At the DFT (PBEsol) level, BaDyO$_6$I (space group P312, trigonal) shows a conventional cell volume of 149.9 Å³, a number of atoms in the cell of 9 and a volume per atom of 16.65 Å³.
At the DFT (r2SCAN) level, ordered ZnIn$_{0.5}$Ga$_{2.5}$ (space group Immm, orthorhombic) shows a volume of the unit cell (16 atoms) of 296.2 Å³.
At the DFT (PBEsol) level, In2SbAs (space group P-4m2) shows a cell volume of 125.6 Å³ and a number of formula units Z of 1.
According to DFT (r2SCAN), WCu$_3$ (space group P$\bar{1}$, triclinic) has a conventional cell volume of 1010 Å³ and a number of formula units Z of 20.
According to DFT (PBEsol), ordered CsSnTe$_{2.5}$S$_{0.5}$ (space group P1, triclinic) has a unit-cell volume (10 atoms) of 393.9 Å³.
According to MS2, fluorite-type Al2Cu (space group Fm-3m) has a cell volume V of 188.9 Å³ and a number of atoms in the cell of 12.
At the MS1 level, Ir2CoAl4 (space group P4/mmm) shows a unit cell volume of 100.6 Å³ and a number of formula units Z of 1.
According to hybrid DFT (HSE06), In4Sn3O12 (space group P-1) has a unit cell volume (38 atoms) of 460.2 Å³.
At the hybrid DFT (HSE06) level, Lu2TeO6 (space group P21212) shows a unit cell volume (Z = 2) of 238.1 Å³.
According to r²SCAN+rVV10, NbV2 (space group Fd-3m) has a unit-cell volume (Z = 8) of 359.8 Å³.
At the DFT (PBEsol) level, Nb$_8$Ta (space group I4/mmm, tetragonal) shows a unit cell volume (Z = 2) of 315.0 Å³.
At the DFT (PBEsol) level, Y$_3$InP$_3$N (space group P4/mmm, tetragonal) shows a cell volume V of 160.9 Å³ and a number of formula units Z of 1.
At the MACE-MPA-0 (machine-learned potential) level, PdNiSi$_2$ (space group Pmn2$_1$, orthorhombic) shows a unit cell volume of 107.9 Å³, a number of formula units Z of 2 and a volume per atom of 13.48 Å³.
According to DFT (PBE), EuIr4Si3 (space group P4/mmm) has a volume of the conventional unit cell (Z = 1) of 131.0 Å³ and a volume per atom of 16.38 Å³.
At the MS0 level, Hf$_2$CrIn (space group Cmmm, orthorhombic) shows a cell volume of 149.5 Å³ and a number of atoms in the cell of 8.
According to PET-OMat-S (machine-learned potential), Hf$_3$NbCN$_3$ (space group P3m1, trigonal) has a volume of the conventional unit cell (Z = 1) of 93.58 Å³ and a volume per atom of 11.70 Å³.